Calculations on Au$_2$AgO$_4$ (space group I4$_1$/a) with r2SCAN shifted to the HSE06 gap yield a long-wavelength index of refraction of 3.07, a high-frequency dielectric constant of 9.42, a 589 nm refractive index of 4.75, a long-wavelength refractive-index anisotropy of 0.151, a birefringence Δn at 589 nm of 1.237 and an E$_{onset}$ (direct absorption, α = 1/μm) of 1.69 eV.
With r²SCAN, we obtain for ZnNiSr$_2$N (space group P4/mmm) a calculated bandgap energy of 0.00 eV.
Calculations on melt-quenched amorphous 56.3SiO$_2$·19.8La$_2$O$_3$·24SrO with r²SCAN (remark: a learned potential made the glass) yield a ΔE$_{form}$ of -3.317 eV per atom.
Calculations on a neutral As monovacancy ($\mathrm{V_{As}}$) in Ca$_2$BaAs$_2$O$_8$ (space group R$\bar{3}$) (26-site supercell) with DD-RSH-CAM yield a net spin magnetisation per cell of 1 μ_B.
With HSE, we obtain for HfSiGe$_2$O$_8$ (space group P$\bar{1}$) (P$\bar{1}$-type order, 67% pairs of dissimilar atoms) an energy per atom referenced to the C2/m-ordered phase with 67% unlike pairs of 19.09 meV per atom.
With HSE, we obtain for Pr2SiO4(CN2) (space group P-1) (remark: 4f levels left out) a calculated bandgap energy of 5.10 eV.
Calculations on BiSbGeO$_5$ (space group Cm) (ε = +2.4% along [001], all other strain components zero) with GGA-PBEsol yield a frequency of the lowest Γ-point optical mode (negative values denote imaginary frequencies) of 33.50 1/cm, a ⟨ε$_∞$⟩ of 5.261 and a directionally averaged long-wavelength refractive index of 2.294.
Calculations on SnPtTe (space group Pca2$_1$) with HSE06 with spin–orbit coupling yield a S (undoped, 300 K) of 143 μV K⁻¹, a S (undoped, 600 K) of 106 μV K⁻¹ and a S (undoped, 900 K) of 69 μV K⁻¹.